Calculated properties

- anti-ThCr2Si2-type Er2BiO2: r2SCAN (remark: metallic, and in good metals electrons carry most of the heat) bulk over shear modulus 2.11, longitudinal sound speed 3.66 km/s, transverse sound speed 1.97 km/s, mean sound speed 2.20 km/s, Debye temperature 244 K, minimum lattice thermal conductivity 0.58 W/(m K)
- Hg3SeS2 (space group Cmc21, #36): r2SCAN+rVV10 bulk over shear modulus 4.54, longitudinal sound speed 3.12 km/s, transverse sound speed 1.29 km/s, mean sound speed 1.46 km/s, Debye temperature 145 K, minimum lattice thermal conductivity 0.36 W/(m K)
- beta-potassium silanide: r2SCAN bulk over shear modulus 1.41, longitudinal sound speed 4.25 km/s, transverse sound speed 2.56 km/s, mean sound speed 2.83 km/s, Debye temperature 335 K, minimum lattice thermal conductivity 0.82 W/(m K)
- barium lanthanum indate (BaLaInO4) (space group Pca21, #29): r2SCAN bulk over shear modulus 2.52, longitudinal sound speed 5.06 km/s, transverse sound speed 2.58 km/s, mean sound speed 2.89 km/s, Debye temperature 338 K, minimum lattice thermal conductivity 0.88 W/(m K)
- MgMn6P4 (space group P-6m2, #187): r2SCAN (remark: metallic, and in good metals electrons carry most of the heat) bulk over shear modulus 1.34, longitudinal sound speed 6.44 km/s, transverse sound speed 3.94 km/s, mean sound speed 4.35 km/s, Debye temperature 553 K, minimum lattice thermal conductivity 1.5 W/(m K)
- FePd5S (space group P4/mmm, #123): r2SCAN (remark: metallic, and in good metals electrons carry most of the heat) bulk over shear modulus 3.14, longitudinal sound speed 4.87 km/s, transverse sound speed 2.30 km/s, mean sound speed 2.59 km/s, Debye temperature 313 K, minimum lattice thermal conductivity 0.87 W/(m K)
- K3Au5Tl (space group Imma, #74): r2SCAN (remark: metallic, and in good metals electrons carry most of the heat) bulk over shear modulus 2.56, longitudinal sound speed 2.67 km/s, transverse sound speed 1.36 km/s, mean sound speed 1.52 km/s, Debye temperature 152 K, minimum lattice thermal conductivity 0.34 W/(m K)
- Y3InN (space group P63/mmc): r2SCAN (remark: metallic, and in good metals electrons carry most of the heat) bulk over shear modulus 1.52, longitudinal sound speed 4.85 km/s, transverse sound speed 2.88 km/s, mean sound speed 3.19 km/s, Debye temperature 333 K, minimum lattice thermal conductivity 0.73 W/(m K)
- KOs2O6 (space group P-1, #2): r2SCAN (remark: metallic, and in good metals electrons carry most of the heat) bulk over shear modulus 1.72, longitudinal sound speed 4.87 km/s, transverse sound speed 2.79 km/s, mean sound speed 3.09 km/s, Debye temperature 398 K, minimum lattice thermal conductivity 1.1 W/(m K) [measured: KOs2O6 (β-pyrochlore, Fd-3m): Debye temperature = 280 K]
- SrNb3Se6 (space group P63/mcm, #193): r2SCAN+rVV10 (remark: metallic, and in good metals electrons carry most of the heat) bulk over shear modulus 1.66, longitudinal sound speed 4.30 km/s, transverse sound speed 2.48 km/s, mean sound speed 2.76 km/s, Debye temperature 281 K, minimum lattice thermal conductivity 0.61 W/(m K)
- HgZn2S3 (space group Fdd2, #43): r2SCAN bulk over shear modulus 2.62, longitudinal sound speed 4.41 km/s, transverse sound speed 2.22 km/s, mean sound speed 2.48 km/s, Debye temperature 266 K, minimum lattice thermal conductivity 0.64 W/(m K)
- DyCoGe (space group Pnma, #62): r2SCAN (remark: metallic, and in good metals electrons carry most of the heat) bulk over shear modulus 1.44, longitudinal sound speed 4.45 km/s, transverse sound speed 2.67 km/s, mean sound speed 2.95 km/s, Debye temperature 338 K, minimum lattice thermal conductivity 0.80 W/(m K)